First-principles data

Li3 O8 V1 Zn4 (C2/m, #12) by PBE+U => net moment per formula unit 0.00 μB
Fe10 Si1 Sn1 (C2/m, #12) by r2SCAN meta-GGA (remark: another spin order may be lower) => net moment 24.73 μB per formula unit
LiBeF3 (lithium trifluoroberyllate) (R3c, #161) by r2SCAN+rVV10 => total spin moment 0.00 μB per formula unit
baryte (barium sulfate) by HSE06 hybrid DFT => total magnetic moment 0.00 μB/formula unit
Al1 Co2 (Fd-3m, #227) by DFT (PBEsol) (remark: another spin order may be lower) => net moment per formula unit 2.30 μB
NaLiB2C2N2H6 (P-3m1, #164) by HSE06 hybrid DFT => net moment 0.00 μB/formula unit
1T-vanadium disulfide (P-3m1, #164) by DFT (PBEsol) => total magnetic moment 0.59 μB/formula unit
ZrW2O8 (zirconium tungstate) (C2/m, #12) by r2SCAN meta-GGA => magnetic moment 0.00 μB/formula unit
Be4 Fe1 Lu1 (P-6m2, #187) by r2SCAN meta-GGA => net moment 0.00 μB per formula unit
N17 Sc15 (I4mm, #107) by r2SCAN+rVV10 => magnetic moment 0.00 μB/formula unit
Co3 Cu1 Ga2 Ti2 (P42/mcm, #132) by DFT (PBEsol) => magnetic moment 1.81 μB/formula unit
NbWCo6 (P-6m2) by r2SCAN meta-GGA (remark: doubtful; another spin order may be lower) => net moment 2.98 μB/formula unit
Cu2 O5 Zr1 (Cc, #9) by r2SCAN meta-GGA => magnetic moment 0.00 μB per formula unit
Al2 Fe1 Ir2 Mn1 Ti2 (P-4m2, #115) by DFT-LDA => total spin moment per formula unit 0.84 μB
RbFeCl4 (P21) by r2SCAN+U+rVV10 => net moment per formula unit 0.00 μB
As3 Be2 P1 Si2 (C2, #5) by r2SCAN+rVV10 => net magnetic moment per formula unit 0.00 μB
BaNiFe10TcO19 (P63mc) by r2SCAN meta-GGA => total magnetic moment per formula unit 19.00 μB
Ni3 S4 Zn1 (Pm-3n, #223) by r2SCAN+rVV10 => total spin moment 0.00 μB per formula unit
Cu1 Li1 Pt2 (Pmm2, #25) by r2SCAN meta-GGA => magnetic moment 0.00 μB/formula unit
Ir1 Mg1 Y1 (Pnma, #62) by r2SCAN meta-GGA => total spin moment 0.00 μB/formula unit
Mn1 Ni1 Pd6 S8 (P2/m, #10) by r2SCAN meta-GGA (remark: another spin order may be lower) => total spin moment per formula unit 3.99 μB
Te2Cl (ditellurium chloride) (Fmmm, #69) by r2SCAN+D4 => net moment per formula unit 0.00 μB
Co1 Cu4 S7 Si2 (C2, #5) by WC (remark: not the ground state) => total magnetic moment per formula unit 3.00 μB
N1 Pu1 Te1 (P4/nmm, #129) by MS0 (remark: another spin order may be lower) => magnetic moment per formula unit 3.45 μB